DFT results

| Formula | Space group | Functional | Bulk modulus [GPa] |
|---|---|---|---|
| CoAsTe | P213 | r2SCAN+rVV10 | 120 |
| PdGeTe | Pca21 | DFT (r2SCAN) | 95 |
| Cs2KRh(CN)6 | P21/c | DFT (r2SCAN) | 16 |
| CuMnZrS4 | Imma | DFT (r2SCAN) | 82 |